crystal	space group	theory	film k at 633 nm	refractive index n of the film at 633 nm
Zn2WMo2O8	Cmc21	r2SCAN with the gap of HSE06, with independent particles	0.00	2.65